With r2SCAN+rVV10, we obtain for NaNbOBr4 in C2 a cell volume of 360.8 Å³ and a number of formula units Z of 2.

Calculations on Si$_{5}$Ge$_{7}$P$_{16}$ in P1 with r2SCAN yield a cell volume of 592.6 Å³ and a number of formula units Z of 1.

Calculations on Eu$_{12}$Rh$_{6}$Pb in Im$\bar{3}$ with PBE+U yield a cell volume of 1165 Å³ and a number of formula units Z of 2.

With HSE06, we obtain for K$_{3}$Sc$_{3}$Te$_{5}$Se in Cm a cell volume (24 atoms) of 755.6 Å³.

Calculations on Cu20Be6Si in Fm-3m with r2SCAN yield a cell volume (Z = 4) of 1169 Å³ and a volume per atom of 10.82 Å³.

Calculations on In$_{2}$Ta$_{2}$O$_{5}$ in Imm2 with r2SCAN yield a cell volume (36 atoms) of 613.1 Å³.

Calculations on LiMgF$_{3}$ in Imm2 with r2SCAN yield a cell volume (Z = 8) of 410.4 Å³.

Calculations on NaBa2O in Cmme with rev-vdW-DF2 yield a cell volume (16 atoms) of 683.2 Å³.

Calculations on C14H18Ag2Cl4N2 in C2/m with rVV10 yield a cell volume (80 atoms) of 887.7 Å³.

Calculations on orthorhombic YTiO$_{3}$ with HSEsol yield a cell volume (Z = 4) of 224.4 Å³.

With r2SCAN+rVV10, we obtain for Hf$_{2}$MoCr$_{3}$ in R$\bar{3}$m a cell volume (hexagonal axes, 18 atoms) of 280.3 Å³.

With r2SCAN, we obtain for hexagonal BaCoO$_{3}$ a cell volume (10 atoms) of 130.4 Å³.

With r2SCAN, we obtain for Ti$_{6}$In$_{2}$O in P$\bar{3}$m1 a cell volume (9 atoms) of 145.1 Å³.

With r2SCAN, we obtain for Mg$_{2}$CdS$_{2}$Se in Cmc2$_{1}$ a cell volume of 591.1 Å³ and a number of formula units Z of 4.

With r2SCAN, we obtain for Zr$_{5}$GaSn$_{2}$ in I4/mcm a cell volume (32 atoms) of 691.8 Å³.

Calculations on CuInSi$_{2}$O$_{6}$ in R32 with HSE06 yield a cell volume (hexagonal axes, Z = 3) of 261.5 Å³.

With r2SCAN, we obtain for Y9Al3O2 in P-3m1 a cell volume (Z = 1) of 324.8 Å³.

Calculations on NbTa$_{2}$Ge$_{2}$Si$_{4}$ in C222 with MACE-MPA-0 (machine-learned potential) yield a cell volume (18 atoms) of 270.7 Å³ and a volume per atom of 15.04 Å³.

Calculations on V2WSi6 in C222 with MACE-MPA-0 (machine-learned potential) yield a cell volume (Z = 2) of 232.2 Å³.

With PBE, we obtain for hexagonal WO$_{3}$ in P6/mmm a cell volume of 181.0 Å³ and a number of atoms in the cell of 12.

With r2SCAN+rVV10, we obtain for K$_{3}$InP$_{2}$ in Ibam a cell volume (24 atoms) of 739.2 Å³.

Calculations on KGeCl$_{3}$ in R$\bar{3}$ with r2SCAN+rVV10 yield a cell volume (hexagonal axes) of 896.1 Å³ and a number of formula units Z of 6.

Calculations on Ag$_{3}$NO$_{3}$Se in R3c with PET-MAD-S 1.6 (machine-learned potential) yield a cell volume (hexagonal axes) of 713.0 Å³, a number of formula units Z of 6 and a volume per atom of 14.85 Å³.

Calculations on Na$_{3}$LiMn$_{2}$Br$_{4}$Cl$_{4}$ in Pm with PBEsol yield a cell volume of 348.9 Å³ and a number of formula units Z of 1.